Computed values

MgNb2Co3Bi3 in Cc by r²SCAN => elastic constant (C11) 215 GPa, elastic constant (C12) 80.5 GPa, elastic constant (C13) 89.1 GPa, elastic constant (C22) 212 GPa, elastic constant (C23) 92.5 GPa, elastic constant (C33) 204 GPa
As2 La6 Se3 Sn1 in C2/m by r2SCAN+rVV10 => elastic constant (C46) -10.0 GPa